DFT results

Al2ZnSiO6 [Cmce] was studied in PET-MAD, harmonic, on a structure that the potential relaxed and DFT didn't, where its upper edge divided by lower edge of the lowest-frequency gap in the phonon spectrum computed with a machine-learning force field (1 without a gap) equals 1.11, its zero-point vibrational energy (ZPVE) from a machine-learning interatomic potential equals 88.4 meV/atom and its MLIP vibrational entropy S_vib at 298 K equals 130 J/(mol K).

Within a learned potential, harmonic, on a structure that the potential relaxed and DFT didn't, Sc3Sb2Se [Immm] is found to have an upper edge divided by lower edge of the lowest-frequency gap in the phonon spectrum computed with a machine-learning force field (1 without a gap) of 1, a zero-point vibrational energy (ZPVE) from a machine-learning interatomic potential of 29.1 meV/atom and a MLIP vibrational entropy S_vib at 298 K of 209.4 J/(mol K).

Within PET-MAD, harmonic, on a structure that the potential relaxed and DFT didn't, Cu2RhO2F [P21/m] is found to have an upper edge divided by lower edge of the lowest-frequency gap in the phonon spectrum computed with a machine-learning force field (1 without a gap) of 1.09, a zero-point vibrational energy (ZPVE) from a machine-learning interatomic potential of 60.9 meV/atom and a MLIP vibrational entropy S_vib at 298 K of 135.6 J/(mol K).

Within PET-MAD, harmonic, on a structure that the potential relaxed and DFT didn't, Sn2BaO5 [Pbam] is found to have an upper edge divided by lower edge of the lowest-frequency gap in the phonon spectrum computed with a machine-learning force field (1 without a gap) of 1, a zero-point vibrational energy (ZPVE) from a machine-learning interatomic potential of 61.5 meV/atom and a MLIP vibrational entropy S_vib at 298 K of 170.4 J/(mol K).

Within a learned potential, harmonic, on a structure that the potential relaxed and DFT didn't, ZnLa2SrO5 [P4/ncc] is found to have an upper edge divided by lower edge of the lowest-frequency gap in the phonon spectrum computed with a machine-learning force field (1 without a gap) of 1.14, a zero-point vibrational energy (ZPVE) from a machine-learning interatomic potential of 48.8 meV/atom and a MLIP vibrational entropy S_vib at 298 K of 235.8 J/(mol K).

Within a learned potential, harmonic, on a structure that the potential relaxed and DFT didn't, Be12Sb4O21 [P1] is found to have an upper edge divided by lower edge of the lowest-frequency gap in the phonon spectrum computed with a machine-learning force field (1 without a gap) of 1.02, a zero-point vibrational energy (ZPVE) from a machine-learning interatomic potential of 102.2 meV/atom and a MLIP vibrational entropy S_vib at 298 K of 403 J/(mol K).

Within a learned potential, harmonic, on a structure that the potential relaxed and DFT didn't, Ca6Se3F8 [Pmm2] is found to have an upper edge divided by lower edge of the lowest-frequency gap in the phonon spectrum computed with a machine-learning force field (1 without a gap) of 1, a zero-point vibrational energy (ZPVE) from a machine-learning interatomic potential of 41.2 meV/atom and a MLIP vibrational entropy S_vib at 298 K of 461 J/(mol K).

Sc2Ba2Te5 [Immm] was studied in PET-MAD, harmonic, on a structure that the potential relaxed and DFT didn't, where its upper edge divided by lower edge of the lowest-frequency gap in the phonon spectrum computed with a machine-learning force field (1 without a gap) equals 1.05, its zero-point vibrational energy (ZPVE) from a machine-learning interatomic potential equals 19.7 meV/atom and its MLIP vibrational entropy S_vib at 298 K equals 402.3 J/(mol K).

Within a learned potential, harmonic, on a structure that the potential relaxed and DFT didn't, SnS2 [I-42d] is found to have an upper edge divided by lower edge of the lowest-frequency gap in the phonon spectrum computed with a machine-learning force field (1 without a gap) of 1.92, a zero-point vibrational energy (ZPVE) from a machine-learning interatomic potential of 38.7 meV/atom and a MLIP vibrational entropy S_vib at 298 K of 98.7 J/(mol K). In the lab, SnS2 (hexagonal, P-3m1) shows a standard entropy of 87.4 J/(mol K) (298.15 K).

IrAlO3 [P63/mmc] was studied in PET-MAD, harmonic, on a structure that the potential relaxed and DFT didn't, where its upper edge divided by lower edge of the lowest-frequency gap in the phonon spectrum computed with a machine-learning force field (1 without a gap) equals 1.01, its zero-point vibrational energy (ZPVE) from a machine-learning interatomic potential equals 82.4 meV/atom and its MLIP vibrational entropy S_vib at 298 K equals 70.0 J/(mol K).

Within a learned potential, harmonic, on a structure that the potential relaxed and DFT didn't, In3La7O2 [Cmmm] is found to have an upper edge divided by lower edge of the lowest-frequency gap in the phonon spectrum computed with a machine-learning force field (1 without a gap) of 1.63, a zero-point vibrational energy (ZPVE) from a machine-learning interatomic potential of 24.8 meV/atom and a MLIP vibrational entropy S_vib at 298 K of 498 J/(mol K).

In2NiCaO5 [C2/m] was studied in PET-OMat, harmonic, on a structure that the potential relaxed and DFT didn't, where its upper edge divided by lower edge of the lowest-frequency gap in the phonon spectrum computed with a machine-learning force field (1 without a gap) equals 1, its zero-point vibrational energy (ZPVE) from a machine-learning interatomic potential equals 54.2 meV/atom and its MLIP vibrational entropy S_vib at 298 K equals 199.8 J/(mol K).

Within PET-OMat, harmonic, on a structure that the potential relaxed and DFT didn't, Cu4SO4Te [P1] is found to have an upper edge divided by lower edge of the lowest-frequency gap in the phonon spectrum computed with a machine-learning force field (1 without a gap) of 1.03, a zero-point vibrational energy (ZPVE) from a machine-learning interatomic potential of 58.6 meV/atom and a MLIP vibrational entropy S_vib at 298 K of 292 J/(mol K).

Mo2In2O9 [P21/m] was studied in PET-MAD, harmonic, on a structure that the potential relaxed and DFT didn't, where its upper edge divided by lower edge of the lowest-frequency gap in the phonon spectrum computed with a machine-learning force field (1 without a gap) equals 1.03, its zero-point vibrational energy (ZPVE) from a machine-learning interatomic potential equals 68.8 meV/atom and its MLIP vibrational entropy S_vib at 298 K equals 291 J/(mol K).

Within PET-MAD, harmonic, on a structure that the potential relaxed and DFT didn't, Pd2Ca2O5 [P21/c] is found to have an upper edge divided by lower edge of the lowest-frequency gap in the phonon spectrum computed with a machine-learning force field (1 without a gap) of 1.03, a zero-point vibrational energy (ZPVE) from a machine-learning interatomic potential of 62.8 meV/atom and a MLIP vibrational entropy S_vib at 298 K of 172.8 J/(mol K).

Ge3SiO8 [P21/c] was studied in a learned potential, harmonic, on a structure that the potential relaxed and DFT didn't, where its upper edge divided by lower edge of the lowest-frequency gap in the phonon spectrum computed with a machine-learning force field (1 without a gap) equals 1, its zero-point vibrational energy (ZPVE) from a machine-learning interatomic potential equals 93.5 meV/atom and its MLIP vibrational entropy S_vib at 298 K equals 138 J/(mol K).

CuTa5Ge3 [P63/mcm] (element: Ge) was studied in a learned potential, harmonic, on a structure that the potential relaxed and DFT didn't, where its upper edge divided by lower edge of the lowest-frequency gap in the phonon spectrum computed with a machine-learning force field (1 without a gap) equals 1, its zero-point vibrational energy (ZPVE) from a machine-learning interatomic potential equals 30.1 meV/atom, its MLIP vibrational entropy S_vib at 298 K equals 306.0 J/(mol K), its centroid of the Ge partial VDOS from a machine-learned force field (MLFF) equals 200 cm⁻¹ and its rms displacement of Ge along one axis at 298 K from a machine-learned potential equals 0.065 Å.

Within a learned potential, harmonic, on a structure that the potential relaxed and DFT didn't, KFeO2 [Pna21] is found to have an upper edge divided by lower edge of the lowest-frequency gap in the phonon spectrum computed with a machine-learning force field (1 without a gap) of 1.13, a zero-point vibrational energy (ZPVE) from a machine-learning interatomic potential of 55.3 meV/atom and a MLIP vibrational entropy S_vib at 298 K of 101.2 J/(mol K). Measurements on KFeO2 (Pbca) find a standard entropy of 87.9 J/(mol K) (298 K).

SnCa2O4 [Pbam] was studied in a learned potential, harmonic, on a structure that the potential relaxed and DFT didn't, where its upper edge divided by lower edge of the lowest-frequency gap in the phonon spectrum computed with a machine-learning force field (1 without a gap) equals 1, its zero-point vibrational energy (ZPVE) from a machine-learning interatomic potential equals 64.0 meV/atom and its MLIP vibrational entropy S_vib at 298 K equals 127.4 J/(mol K). As measured, it has a standard entropy of 128.3 J/(mol K) (298 K).

Within a learned potential, harmonic, on a structure that the potential relaxed and DFT didn't, Co2LuSi2 [I4/mmm] is found to have an upper edge divided by lower edge of the lowest-frequency gap in the phonon spectrum computed with a machine-learning force field (1 without a gap) of 1.08, a zero-point vibrational energy (ZPVE) from a machine-learning interatomic potential of 48.0 meV/atom and a MLIP vibrational entropy S_vib at 298 K of 123.0 J/(mol K).

Within PET-OMat, harmonic, on a structure that the potential relaxed and DFT didn't, NiCrSi2 [C2/m] is found to have an upper edge divided by lower edge of the lowest-frequency gap in the phonon spectrum computed with a machine-learning force field (1 without a gap) of 1, a zero-point vibrational energy (ZPVE) from a machine-learning interatomic potential of 48.1 meV/atom and a MLIP vibrational entropy S_vib at 298 K of 91.6 J/(mol K).

Pd3B2 [Pmn21] was studied in PET-MAD, harmonic, on a structure that the potential relaxed and DFT didn't, where its upper edge divided by lower edge of the lowest-frequency gap in the phonon spectrum computed with a machine-learning force field (1 without a gap) equals 1.01, its zero-point vibrational energy (ZPVE) from a machine-learning interatomic potential equals 54.1 meV/atom and its MLIP vibrational entropy S_vib at 298 K equals 135.5 J/(mol K).

rock salt ScS was studied in a learned potential, harmonic, on a structure that the potential relaxed and DFT didn't, where its upper edge divided by lower edge of the lowest-frequency gap in the phonon spectrum computed with a machine-learning force field (1 without a gap) equals 1.49, its zero-point vibrational energy (ZPVE) from a machine-learning interatomic potential equals 42.9 meV/atom and its MLIP vibrational entropy S_vib at 298 K equals 52.4 J/(mol K).

CoHf2As [P21/m] was studied in a learned potential, harmonic, on a structure that the potential relaxed and DFT didn't, where its upper edge divided by lower edge of the lowest-frequency gap in the phonon spectrum computed with a machine-learning force field (1 without a gap) equals 1.06, its zero-point vibrational energy (ZPVE) from a machine-learning interatomic potential equals 29.0 meV/atom and its MLIP vibrational entropy S_vib at 298 K equals 138.4 J/(mol K).

GaDy3O6 [Cmc21] was studied in a learned potential, harmonic, on a structure that the potential relaxed and DFT didn't, where its upper edge divided by lower edge of the lowest-frequency gap in the phonon spectrum computed with a machine-learning force field (1 without a gap) equals 1.01, its zero-point vibrational energy (ZPVE) from a machine-learning interatomic potential equals 60.0 meV/atom and its MLIP vibrational entropy S_vib at 298 K equals 215 J/(mol K).

Within a learned potential, harmonic, on a structure that the potential relaxed and DFT didn't, ZrO2 [P42/nmc] is found to have an upper edge divided by lower edge of the lowest-frequency gap in the phonon spectrum computed with a machine-learning force field (1 without a gap) of 1.02, a zero-point vibrational energy (ZPVE) from a machine-learning interatomic potential of 70.8 meV/atom and a MLIP vibrational entropy S_vib at 298 K of 52.5 J/(mol K). Experiment gives ZrO2 (α, P21/c) a standard entropy of 12.03 cal/(mol K) (298 K).

Within a learned potential, harmonic, on a structure that the potential relaxed and DFT didn't, SnZn2CdMg28O32 [I4/mmm] is found to have an upper edge divided by lower edge of the lowest-frequency gap in the phonon spectrum computed with a machine-learning force field (1 without a gap) of 1, a zero-point vibrational energy (ZPVE) from a machine-learning interatomic potential of 69.2 meV/atom and a MLIP vibrational entropy S_vib at 298 K of 992 J/(mol K).

ZnB2Se4 [I-4] was studied in a learned potential, harmonic, on a structure that the potential relaxed and DFT didn't, where its upper edge divided by lower edge of the lowest-frequency gap in the phonon spectrum computed with a machine-learning force field (1 without a gap) equals 1.9, its zero-point vibrational energy (ZPVE) from a machine-learning interatomic potential equals 54.0 meV/atom and its MLIP vibrational entropy S_vib at 298 K equals 177.8 J/(mol K).

MgAg4CaO4 [C2221] was studied in a learned potential, harmonic, on a structure that the potential relaxed and DFT didn't, where its upper edge divided by lower edge of the lowest-frequency gap in the phonon spectrum computed with a machine-learning force field (1 without a gap) equals 1.13, its zero-point vibrational energy (ZPVE) from a machine-learning interatomic potential equals 49.7 meV/atom and its MLIP vibrational entropy S_vib at 298 K equals 281 J/(mol K).

Within a learned potential, harmonic, on a structure that the potential relaxed and DFT didn't, Zn6Ba2Ge3 [P-62m] is found to have an upper edge divided by lower edge of the lowest-frequency gap in the phonon spectrum computed with a machine-learning force field (1 without a gap) of 1.06, a zero-point vibrational energy (ZPVE) from a machine-learning interatomic potential of 23.3 meV/atom and a MLIP vibrational entropy S_vib at 298 K of 441 J/(mol K).

Fe2TiO5 [C2/c] was studied in a learned potential, harmonic, on a structure that the potential relaxed and DFT didn't, where its upper edge divided by lower edge of the lowest-frequency gap in the phonon spectrum computed with a machine-learning force field (1 without a gap) equals 1, its zero-point vibrational energy (ZPVE) from a machine-learning interatomic potential equals 69.4 meV/atom and its MLIP vibrational entropy S_vib at 298 K equals 136.8 J/(mol K). Measurements on Fe2TiO5 (pseudobrookite, Cmcm) find a standard entropy of 156.48 J/(mol K) (298 K).

Within PET-MAD, harmonic, on a structure that the potential relaxed and DFT didn't, Sr4O3 [P4/nmm] is found to have an upper edge divided by lower edge of the lowest-frequency gap in the phonon spectrum computed with a machine-learning force field (1 without a gap) of 1, a zero-point vibrational energy (ZPVE) from a machine-learning interatomic potential of 36.7 meV/atom and a MLIP vibrational entropy S_vib at 298 K of 219.1 J/(mol K).